- Ti3SnN (Cmcm): r2SCAN volume 14.9 Å³/atom
- rhombohedral PdNiO2 (R-3m), under biaxial strain of -0.5% in the (0001) plane: PBEsol volume 10.4 Å³/atom
- rhombohedral In2Al5As4Bi3 (R3m), under uniaxial strain of -0.8% in the [1-100] direction: HISS volume 27.6 Å³/atom
- orthorhombic KCaH3 (Pnma): r2SCAN volume 17.5 Å³/atom
- monoclinic TaTiNbMo3 (P2/c), 2/2 superlattice: PBEsol volume 16.1 Å³/atom
- orthorhombic SrAu2SiSe4 (I222): PET-OMat-S (machine-learned potential) volume 27.6 Å³/atom
- monoclinic TeAsI (C2/m): PET-MAD-S 1.6+D3(BJ) (machine-learned potential) volume 31.7 Å³/atom
- TaMoSe4 (P-6m2): r²SCAN+rVV10 volume 21.5 Å³/atom
- cubic Cr3Rh (Pm-3m): rSCAN volume 12.0 Å³/atom
- orthorhombic SrLa3Te4 (Cmmm): PBEsol volume 33.2 Å³/atom
- ZrAuZn2 (Fm-3m): vdW-DF-cx volume 16.1 Å³/atom
- trigonal In3As2Sb (P31m): r2SCAN volume 30.7 Å³/atom